| Crystal | Symmetry | Theory | Result |
|---|---|---|---|
| gamma-AlTi | - | LDA | volume 15.2 Å³ per atom |
| Zn2BaLi6 | No. 164 | r2SCAN | calculated band gap 0.00 eV |
| Cs2LiScBr6 | Fm-3m | r²SCAN+rVV10 | density 4.27 g/cm³; energy above competing phases -12 meV/atom; cohesive energy 3.65 eV/atom |
| CrFeCs2S4 | No. 12 | r²SCAN+rVV10 | density 3.64 g/cm³; energy above competing phases 32 meV/atom; cohesive energy 3.96 eV/atom |